Calculated properties

| formula | space group | system | method | remark | result | expt. |
|---|---|---|---|---|---|---|
| Al3Ga5AsSb7 | Pmm2, no. 25 | - | LDA | - | computed E_g 0.33 eV | - |
| Cu2MgBaP2 | P-3m1, no. 164 | +0.5% equibiaxial strain in (11-20) | PBEsol | - | volume 18.3 Å³/atom | - |
| CuPtMg2 | I-4m2, no. 119 | - | r2SCAN | - | ρλ along the worst axis 10.4 ×10⁻¹⁶ Ω m² | - |
| PdGeO4 | C2/m, no. 12 | O vacancy (VO), 4i site at (0.11, 0, 0.38), in equilibrium with the host's decomposition products | r2SCAN+rVV10 with HSE06 band edges | further charges may be stable | defect formation enthalpy with the Fermi energy at midgap 2.14 eV | - |
| InP/MgS0.125Se0.875 on InP(110) | - | - | HSE06+SOC | - | valence-band offset (InP minus MgS0.125Se0.875) 1.443 eV; computed band gap E_g of InP 1.384 eV; computed band gap E_g of MgS0.125Se0.875 3.573 eV | - |
| LaNi5P2 | Immm | - | r2SCAN | - | perceptual lightness L* 74; CIELAB red-green coordinate a* 1; CIELAB yellow-blue coordinate b* 8; C*_ab 8 | - |
| C3H12NNaO8P2 | P-1, no. 2 | - | r2SCAN+rVV10 | - | nearest-neighbour O–H distance 0.98 Å; nearest-neighbour N–H distance 1.03 Å; nearest-neighbour C–H distance 1.09 Å; nearest-neighbour C–O distance 1.43 Å; nearest-neighbour P–O distance 1.50 Å; nearest-neighbour Na–O distance 2.25 Å | - |
| Rb2KIrO6 | Fm-3m | - | r2SCAN | - | formation energy relative to the convex hull 72 meV per atom; cohesive energy per atom 3.76 eV per atom; mass per unit volume 4.79 g/cm^3; formation energy with SOC -1.110 eV per atom | - |
| AlGa2V | I-4m2, no. 119 | - | r2SCAN+rVV10 | - | magnetization M 0.00 Bohr magnetons per atom | - |
| FeNiMg14O16 | P4/mmm, no. 123 | - | r2SCAN+U | - | nearest-neighbour Mg–O distance 2.06 Å; nearest-neighbour Fe–O distance 2.10 Å; nearest-neighbour Ni–O distance 2.10 Å | - |
| RuSmAsO | P4/nmm, no. 129 | - | r2SCAN | - | EFG V_zz (Ru) 4.51 ×10²¹ V/m²; Ru-site field-gradient asymmetry parameter 0.00; size of the Ru NMR quadrupolar coupling C_Q 50.1 MHz; highest NQR transition frequency for Ru 15.0 MHz; EFG V_zz (As) -6.07 ×10²¹ V/m²; As-site field-gradient asymmetry parameter 0.00 | - |
| hexagonal WO3 | P6_3/mcm, no. 193 | - | r2SCAN | - | DOS effective mass m_d* of the conduction band 0.45 mₑ; conduction-band effective DOS at room temperature 7.5e+18 per cm³; gap to the next-higher conduction band 0.33 eV; hole effective mass m_h* 2.0 mₑ; m*_DOS,h 6.2 mₑ; N_V (300 K) 3.9e+20 per cm³ | - |
| Ba3As2P | P-62m, no. 189 | - | r2SCAN and r2SCAN+rVV10 | signs depend on the cell's orientation | r11 Pockels coefficient 0.01 pm/V | - |
| Fe3Ti2 | I4/mmm, no. 139 | - | r2SCAN+SOC | - | spin-only saturation magnetization μ₀M_s 0.67 T | - |
| PtCoTi | Cmcm, no. 63 | - | r2SCAN | - | stiffness coefficient c44 128 GPa; stiffness coefficient c55 97.1 GPa; stiffness coefficient c66 73.0 GPa | - |
| Pt3Sc | P6_3/mmc, no. 194 | - | r2SCAN | - | DOS at E_F with SOC 0.73 per eV per atom; E_coh (SOC) 5.91 eV per atom | - |
| TeO2 | P2_12_12_1, no. 19 | - | r2SCAN+rVV10 | - | mass per unit volume 5.83 g/cm^3; decomposition energy (negative if stable) -59 meV per atom; cohesive energy per atom 3.85 eV per atom | TeO2 (P41212): cohesive energy 3.57 eV per atom (heats of formation); TeO2 (paratellurite, P41212): density 5.9 g/cm³ (single crystal, 293 K) |
| ordered Sr0.5Ca0.5Sn | Pmc2_1, no. 26 | - | r2SCAN | - | plasma energy 2.02 eV; Fermi velocity v_F (rms) 3.58 ×10⁵ m/s; ρ_0 × λ 48.9 ×10⁻¹⁶ Ω m²; lowest free-carrier plasma energy 1.53 eV; maximum plasma frequency 2.43 eV; resistivity scaling figure of merit ρλ for the best axis 44.9 ×10⁻¹⁶ Ω m² | - |
| Re5W3Zr4 | R-3m, no. 166 | (02-21)-oriented surface | r2SCAN | - | surface energy 3.11 J m⁻² | - |
| Al3GaP3Sb | Pmm2, no. 25 | in the unit cell of GaAl3P3As | r2SCAN | doubtful | total (electronic + ionic) dielectric constant 10.4 | - |
| TiNa2OS2 | P2_1/c, no. 14 | - | r2SCAN | - | Na rms displacement from equilibrium along a, ⟨u_a²⟩^(1/2), at 298 K 0.150 Å; √⟨u_b²⟩ of Na at 298 K 0.147 Å; rms vibrational amplitude of sodium in the c direction at 298 K 0.134 Å; Ti rms displacement from equilibrium along a, ⟨u_a²⟩^(1/2), at 298 K 0.104 Å; √⟨u_b²⟩ of Ti at 298 K 0.097 Å; rms vibrational amplitude of titanium in the c direction at 298 K 0.089 Å | - |
| Bi2Sr2O2Se3 | C2/m, no. 12 | 300 K | r2SCAN | - | v_median of heat carriers along the axis of smallest κ 1.1 km/s; median τ of heat-carrying phonons along the direction of lowest κ 10 ps | - |
| Mn5Si | Cmmm | - | MS-B86bl | doubtful | DOS near E_F (about ±0.2 eV) 0.942 states/eV per atom; degree of spin polarisation around E_F 7.44 %; highest spin magnetic moment among all atomic sites 2.376 μ_B | - |
| Mn3CrP6O24 | R3, no. 146 | - | r2SCAN | - | formation energy relative to the convex hull 61 meV per atom; cohesive energy per atom 5.09 eV per atom; mass per unit volume 3.24 g/cm^3 | - |
| HgLi2Br2I2 | P1, no. 1 | - | HSE03+SOC | - | average electron effective mass 0.48 mₑ | - |
| Ga2Au2HfBa | P-6m2, no. 187 | - | r2SCAN | - | EFG V_zz (Ga) 7.16 ×10²¹ V/m²; Ga-site field-gradient asymmetry parameter 0.00; size of the Ga NMR quadrupolar coupling C_Q 29.6 MHz; highest NQR transition frequency for Ga 14.8 MHz | - |
| Au2SrS4 | I4_1/a, no. 88 | - | r2SCAN | - | total (electronic + ionic) dielectric constant 11.0 | - |
| Sc4As3P | Cmmm | - | r2SCAN | - | plasma energy 2.41 eV; Fermi velocity v_F (rms) 6.48 ×10⁵ m/s; ρ_0 × λ 56.8 ×10⁻¹⁶ Ω m²; lowest free-carrier plasma energy 2.31 eV; maximum plasma frequency 2.59 eV; resistivity scaling figure of merit ρλ for the best axis 50.3 ×10⁻¹⁶ Ω m² | - |
| BiRh2Mg | I4/mmm, no. 139 | - | r2SCAN | - | volume 16.8 Å³/atom | - |
| NbTl3Se4 | I-43m, no. 217 | - | r2SCAN+rVV10 | - | average electron effective mass 1.60 mₑ | - |
| Hg2Cd2SeS2Te | Pm, no. 6 | +2% axial strain in the [010] direction | r2SCAN | without LO-TO splitting | maximum zone-center phonon frequency (no LO-TO splitting) 256 cm-1 | - |
| Ca3ZnO4 | Cmmm | holes | r2SCAN+SOC | - | Seebeck coefficient at 600 K and a carrier concentration of 1e+18 cm⁻³ 830 uV/K; Seebeck coefficient at 600 K and a carrier concentration of 1e+19 cm⁻³ 632 uV/K; Seebeck coefficient at 600 K and a carrier concentration of 1e+20 cm⁻³ 435 uV/K; Seebeck coefficient at 600 K and a carrier concentration of 1e+21 cm⁻³ 249 uV/K | - |